{"formula": "Cu2GaBSeS3", "sg": "Cc, No. 9", "xc": "PET-MAD-S 1.6 (machine-learned potential)", "unit cell volume [Å³]": 546.6, "number of formula units Z": 4}